Computed values

1. rhombohedral Pb$_2$Si$_3$ [R$\bar{3}$m, rhombohedral]: DFT-PBEsol cell volume (hexagonal axes, 30 atoms) 822.6 Å³, volume per atom 27.42 Å³
2. tetragonal Y$_2$ZnIn [P4/mmm, tetragonal]: DFT (r2SCAN) conventional cell volume 98.00 Å³, number of formula units Z 1
3. Pd2Cu7 [P-31m]: DFT (r2SCAN) cell volume V 111.1 Å³, number of formula units Z 1
4. monoclinic CoTa$_2$S$_6$ [Pm, monoclinic]: r2SCAN+rVV10 unit-cell volume (18 atoms) 339.3 Å³
5. hexagonal FeCo$_4$Mn [P6/mmm, hexagonal]: PET-OMat-S (machine-learned potential) unit cell volume (6 atoms) 66.97 Å³, volume per atom 11.16 Å³
6. trigonal TiCu$_4$As$_2$P$_2$ [P3m1, trigonal]: r2SCAN+rVV10 cell volume V 1102 Å³, number of formula units Z 8
7. tetragonal tin carbide [P$\bar{4}$m2, tetragonal]: PET-OMat-S (machine-learned potential) volume of the conventional unit cell (Z = 4) 143.3 Å³
8. rhombohedral KZr$_5$O$_2$N$_4$ [R$\bar{3}$m, rhombohedral]: DFT (r2SCAN) cell volume (hexagonal axes, Z = 3) 459.7 Å³, volume per atom 12.77 Å³
9. rhombohedral HfCr$_2$C$_2$ [R$\bar{3}$m, rhombohedral]: DFT-PBEsol cell volume (hexagonal axes) 160.4 Å³, number of formula units Z 3
10. PbP2O7 [P21]: r2SCAN+rVV10 volume of the conventional unit cell 276.0 Å³, number of atoms in the cell 20
11. hexagonal yttrium monotelluride [P$\bar{6}$m2, hexagonal]: r2SCAN+rVV10 conventional cell volume 58.58 Å³, number of atoms in the cell 2
12. Li2CdSn [Fm-3m]: MACE-MPA-0 (machine-learned potential) unit cell volume 302.5 Å³, number of atoms in the cell 16